AlNb$_{3}$W$_{2}$ (No. 123) by r2SCAN => unit-cell volume (6 atoms) 101.1 Å³
AlAsGa$_{3}$P$_{3}$ (No. 8) by PBE => volume of the unit cell 349.5 Å³, number of formula units Z 2
TaZn$_{3}$ (No. 221) by r2SCAN => volume of the unit cell 58.72 Å³, number of atoms in the cell 4
Al3PAs2 (Imm2) by PET-OMat-S (machine-learned potential) => cell volume (Z = 2) 271.2 Å³, volume per atom 22.60 Å³
HgNa$_{2}$S$_{2}$SnTe$_{2}$ (No. 42) by HSE06 => conventional cell volume 1039 Å³, number of formula units Z 4
BaCa$_{2}$H$_{2}$Pb (No. 164) by r2SCAN => volume of the unit cell 176.3 Å³, number of formula units Z 1
B$_{5}$Ir$_{3}$Ta$_{2}$ (No. 63) by r2SCAN => volume of the conventional unit cell (40 atoms) 431.6 Å³, volume per atom 10.79 Å³
AgAuIn$_{2}$Zr$_{8}$ (No. 12) by MACE-MPA-0 (machine-learned potential) => cell volume V 526.6 Å³, number of atoms in the cell 24